{"formula": "Pt4Ag7", "sg": "Cm", "xc": "DFT-r2SCAN", "E_above_hull [meV/atom]": 36, "cohesive energy [eV per atom]": 3.92, "density of states at the Fermi level [per eV per atom]": 0.38, "γ_band [mJ/(mol K²)]": 10.0, "density ρ [g/cm³]": 14.14, "formation energy with SOC [eV per atom]": -0.012}
{"formula": "Ag2Au2Zn3", "sg": "C2/m", "xc": "DFT-r2SCAN", "E_above_hull [meV/atom]": 25, "cohesive energy [eV per atom]": 2.57, "density of states at the Fermi level [per eV per atom]": 0.26, "γ_band [mJ/(mol K²)]": 4.27, "density ρ [g/cm³]": 11.97, "formation energy with SOC [eV per atom]": -0.145}
{"formula": "Mg2IrPt", "sg": "P4/mmm", "xc": "DFT-r2SCAN", "E_above_hull [meV/atom]": 31, "cohesive energy [eV per atom]": 4.68, "density of states at the Fermi level [per eV per atom]": 0.28, "γ_band [mJ/(mol K²)]": 2.64, "density ρ [g/cm³]": 12.05, "formation energy with SOC [eV per atom]": -0.593}
{"formula": "Mn3RhIr12", "sg": "P4/mmm", "xc": "DFT-r2SCAN", "E_above_hull [meV/atom]": 24, "cohesive energy [eV per atom]": 6.46, "density of states at the Fermi level [per eV per atom]": 0.85, "γ_band [mJ/(mol K²)]": 32.0, "density ρ [g/cm³]": 19.13, "formation energy with SOC [eV per atom]": -0.181}